trigonal PoSe₂ (#164), temperature: 300, bands: hse06, carriers: electrons, doping: 19 | perturbation theory (r2SCAN) | clamped-ion permittivity ε∞ used for AMSET transport calculations: 18.0
trigonal RhLaTeO₆ (#163) | perturbation theory (r2SCAN) | clamped-ion permittivity ε∞ used for AMSET transport calculations: 4.6
defect chalcopyrite zinc indium selenide | perturbation theory (r2SCAN) | clamped-ion permittivity ε∞ used for AMSET transport calculations: 6.8
trigonal Sc₃Cu₅Se₇ (#143), temperature: 300, bands: hse06, carriers: electrons, doping: 19 | perturbation theory (r2SCAN) | clamped-ion permittivity ε∞ used for AMSET transport calculations: 11.6